Simulation summary

(101) YPd2Ga surface (Pnma) by RPBE -> RPBE adsorption energy of H -0.43 eV